bixbyite indium oxide; r²SCAN; volume of the conventional unit cell: 1048 Å³; number of atoms in the cell: 80
willemite-II Si3N4 (I-43d); PBE+D3; volume of the conventional unit cell (28 atoms): 271.4 Å³
Bi2PbIr3Hf3 (Imm2); r²SCAN; volume of the conventional unit cell (Z = 2): 396.7 Å³
Zn2Te3O8 (C2/c); HSEsol; volume of the conventional unit cell: 746.7 Å³; number of formula units Z: 4